{"formula": "NiRhF6", "sg": "R-3", "case": "(0001) surface, ending in 3 F over Rh, from the bulk band edges", "xc": "DFT-HSE06", "VBM depth below vacuum [eV]": 10.29}
{"formula": "mercury cadmium sulfide (Hg2CdS3)", "sg": "Cc, #9", "case": "(010) slab, Hg2S2 termination above HgCdS2, from the bulk band edges", "xc": "r2SCAN+rVV10", "VBM depth below vacuum [eV]": 6.04}
{"formula": "potassium lithium sulfide (KLiS)", "sg": "P4/nmm, #129", "case": "(001) slab", "xc": "DFT-r2SCAN", "VBM depth below vacuum [eV]": 2.81}
{"formula": "La2O3", "sg": "R-3c", "case": "(01-12) surface", "xc": "r2SCAN+rVV10", "VBM depth below vacuum [eV]": 3.98}
{"formula": "CuGa3As2Te2", "sg": "P-4m2", "case": "(114) surface, ending in CuGa3As2Te2 over CuGa3As2Te2, from the bulk band edges", "xc": "r2SCAN+rVV10", "VBM depth below vacuum [eV]": 4.66}
{"formula": "BaLaNO", "sg": "Pca2_1, #29", "case": "(100) slab, 3.7 Å thick film", "xc": "DFT-HSE06", "VBM depth below vacuum [eV]": 2.31}
{"formula": "CaH4As2O8", "sg": "P-1", "case": "(010) surface, ending in half a plane of H over H and O, from the bulk band edges", "xc": "DFT-r2SCAN", "VBM depth below vacuum [eV]": 8.02}
{"formula": "BaRh2(P2O7)2", "sg": "P-1, #2", "case": "(010) slab, half a layer of Ba termination above O, from the bulk band edges", "xc": "DFT-HSE06", "VBM depth below vacuum [eV]": 6.38}
{"formula": "calcium gallium sulfide (CaGa2S4)", "sg": "P2_1/c, #14", "case": "(120) slab", "xc": "DFT-r2SCAN", "VBM depth below vacuum [eV]": 5.75}
{"formula": "AgCuHgGeS4", "sg": "I-4", "case": "(103) surface, ending in S over Ge, from the bulk band edges", "xc": "DFT-HSE06", "VBM depth below vacuum [eV]": 5.99}
{"formula": "rubidium lithium fluoride (RbLi2F3)", "sg": "Immm, #71", "case": "(100) slab, 3.8 Å thick film", "xc": "DFT-HSE06", "VBM depth below vacuum [eV]": 8.31}
{"formula": "TlTeS", "sg": "P2_1, #4", "case": "(10-1) slab", "xc": "r2SCAN+rVV10", "VBM depth below vacuum [eV]": 4.54}
{"formula": "CuSnBiSe3", "sg": "P21/m", "case": "(001) surface, 8.8 Å film", "xc": "BEEF-vdW", "VBM depth below vacuum [eV]": 4.80}
{"formula": "Sr2Ta2O7", "sg": "Cmcm", "case": "(010) surface, ending in Sr over 2 O, from the bulk band edges", "xc": "DFT-HSE06", "VBM depth below vacuum [eV]": 7.44}
{"formula": "CsSi(P2O7)F", "sg": "P2_1, #4", "case": "(10-1) slab, F termination above Si, O and CsO2, from the bulk band edges", "xc": "DFT-r2SCAN", "VBM depth below vacuum [eV]": 7.51}
{"formula": "Ga3AsTeSe2", "sg": "Cm, #8", "case": "(010) slab", "xc": "r2SCAN+rVV10", "VBM depth below vacuum [eV]": 5.15}
{"formula": "stannite Cu2ZnSiTe4", "sg": "I-42m, #121", "case": "(001) slab", "xc": "DFT-r2SCAN", "VBM depth below vacuum [eV]": 4.66}
{"formula": "CsDyZnSe3", "sg": "Cmcm", "case": "(010) surface, ending in Cs over 2 Se, from the bulk band edges", "xc": "DFT-HSE06", "remark": "4f levels left out", "VBM depth below vacuum [eV]": 3.65}
{"formula": "4H-SiC", "case": "(11-20) slab", "xc": "DFT-r2SCAN", "VBM depth below vacuum [eV]": 5.60, "observed": "SiC (cubic, F-43m): surface ionisation energy 7 eV (photoemission threshold)"}
{"formula": "barium vanadium nitride (BaVN2)", "sg": "Cmce, #64", "case": "(041) slab, Ba termination above half a layer of N and 2 N, from the bulk band edges", "xc": "DFT-r2SCAN", "VBM depth below vacuum [eV]": 1.95}
{"formula": "LiBaCuSiTe4", "sg": "I-4, #82", "case": "(100) slab", "xc": "DFT-r2SCAN", "VBM depth below vacuum [eV]": 4.84}
{"formula": "barium yttrium indium selenide (Ba2YInSe5)", "sg": "Cmc2_1, #36", "case": "(010) slab, Se termination above InSe, from the bulk band edges", "xc": "DFT-HSE06", "VBM depth below vacuum [eV]": 6.30}
{"formula": "gadolinium aluminum oxide (GdAl22O34)", "sg": "P-1, #2", "case": "(001) slab, GdO2 termination above 2 Al, from the bulk band edges", "xc": "DFT-HSE06", "VBM depth below vacuum [eV]": 3.24}
{"formula": "ordered Ga0.25Al0.75Sb", "sg": "I-42m, #121", "case": "(102) slab", "xc": "DFT-r2SCAN", "VBM depth below vacuum [eV]": 5.00}